BaMgZnGa2 (I-4m2, No. 119) / r²SCAN+D3(BJ) / cell volume per atom 23.2 Å3/atom